Compound  Theory  Remark  Result
1L SnS2 contacted by Al(111)  r²SCAN+rVV10  the sheet didn't stay whole  W_ad (unrelaxed) 6.59 J/m^2; interlayer spacing at the contact 1.64 Å; WF of the contact 4.12 eV; shift of the vacuum level caused by the 2D overlayer 1.87 eV
monolayer ZrNCl on Ta(111)  r²SCAN+rVV10  -  W_ad (unrelaxed) 0.979 J/m^2; interlayer spacing at the contact 2.32 Å; WF of the contact 3.91 eV; shift of the vacuum level caused by the 2D overlayer 0.608 eV
1L SnO contacted by 1T-TaS2  r²SCAN+rVV10  -  W_ad (unrelaxed) 0.243 J/m^2; interlayer spacing at the contact 3.472 Å; WF of the contact 5.190 eV; shift of the vacuum level caused by the 2D overlayer -0.304 eV
1L InSe contacted by HfSiS  r²SCAN+rVV10  -  W_ad (unrelaxed) 0.288 J/m^2; interlayer spacing at the contact 3.12 Å; WF of the contact 4.75 eV; shift of the vacuum level caused by the 2D overlayer -0.0278 eV
1L PtS2 contacted by PdBi2  r²SCAN+rVV10  -  W_ad (unrelaxed) 0.418 J/m^2; interlayer spacing at the contact 3.168 Å; WF of the contact 3.816 eV; shift of the vacuum level caused by the 2D overlayer 1.091 eV
1L antimonene contacted by ZrSiTe  r²SCAN+rVV10  -  W_ad (unrelaxed) 0.259 J/m^2; interlayer spacing at the contact 3.582 Å; WF of the contact 4.890 eV; shift of the vacuum level caused by the 2D overlayer -0.028 eV
monolayer MoSSe (S side down) on Mg(0001)  r²SCAN+rVV10  -  W_ad (unrelaxed) 0.708 J/m^2; interlayer spacing at the contact 2.61 Å; WF of the contact 3.82 eV
1L WSSe (Se side down) contacted by HfTe2  r²SCAN+rVV10  -  W_ad (unrelaxed) 0.265 J/m^2; interlayer spacing at the contact 3.62 Å; WF of the contact 4.88 eV; shift of the vacuum level caused by the 2D overlayer 0.650 eV
1L Bi2Se3 contacted by Tl(0001)  r²SCAN+rVV10  -  W_ad (unrelaxed) 0.515 J/m^2; interlayer spacing at the contact 2.92 Å; WF of the contact 3.66 eV; shift of the vacuum level caused by the 2D overlayer 0.898 eV
1L WSSe (Se side down) contacted by Mg(10-10)  r²SCAN+rVV10  -  W_ad (unrelaxed) 0.446 J/m^2; interlayer spacing at the contact 2.77 Å; WF of the contact 3.71 eV; shift of the vacuum level caused by the 2D overlayer 0.923 eV
1L phosphorene contacted by AuIn2(111)  r²SCAN+rVV10  -  W_ad (unrelaxed) 0.589 J/m^2; interlayer spacing at the contact 2.731 Å; WF of the contact 4.234 eV; shift of the vacuum level caused by the 2D overlayer 0.187 eV